DFT results

Crystal & Symmetry & Method & Result \\
\hline
tetragonal BaAu₆Al & P4/mmm, No. 123 & r2SCAN & Al quadrupolar coupling constant CQ (absolute value) 0.149 MHz; maximum aluminum nuclear quadrupole resonance (NQR) frequency 0.045 MHz \\
Hf2PdP2 & P63/mmc & r2SCAN & Hf 5d PDOS per atom integrated over occupied states 3.1; EF-referenced center of mass of the occupied Hf 5d partial DOS -3.48 eV; Pd 4d PDOS per atom integrated over occupied states 9.0; EF-referenced center of mass of the occupied Pd 4d partial DOS -4.99 eV; P 3p PDOS per atom integrated over occupied states 3.8; EF-referenced center of mass of the occupied P 3p partial DOS -4.83 eV \\